Calculated properties

1. AuPb₂Ga₂ (Aea2): SevenNet-0 (machine-learned potential) conventional cell volume (Z = 4) 499.2 Å³
2. Hf₃ZrCo₂ (Fd3̄m): DFT (PBE) conventional cell volume 1753 Å³, number of atoms in the cell 96
3. Mo3Co (P4/mmm): PET-OMat-S (machine-learned potential) unit-cell volume 58.60 Å³, number of formula units Z 1
4. Bi₄Te₄SeS (P2/m): r²SCAN+D3(BJ) unit-cell volume 324.0 Å³, number of formula units Z 1
5. W₂IrAg (Pmm2): DFT (PBEsol) unit-cell volume (Z = 1) 60.62 Å³, volume per atom 15.15 Å³
6. UCoGe (P6₃/mmc): DFT-LDA conventional cell volume (Z = 2) 92.00 Å³, volume per atom 15.33 Å³
7. bismuth(III) selenide (R3̄): r2SCAN meta-GGA cell volume V (hexagonal axes, 30 atoms) 968.4 Å³
8. La₃Ga₃Al₂HfO₁₄ (P321): r2SCAN meta-GGA volume of the conventional unit cell 303.1 Å³, number of formula units Z 1, volume per atom 13.18 Å³